Calculations on YZrN$_{2}$ (R-3m) with DFT-r2SCAN yield a unit-cell volume (hexagonal axes, Z = 3) of 157.7 Å³. Calculations on Cs2PtH4 (P42/mnm) with DFT-r2SCAN yield a unit-cell volume (Z = 2) of 337.0 Å³ and a volume per atom of 24.07 Å³. Calculations on CaY$_{2}$AlO (P4/mmm) with SevenNet-0 (machine-learned potential) yield a unit-cell volume (Z = 1) of 107.6 Å³. Calculations on AcLaTl$_{2}$Se$_{2}$S$_{2}$ (P2/m) with DFT-PBEsol yield a unit-cell volume (Z = 1) of 244.2 Å³.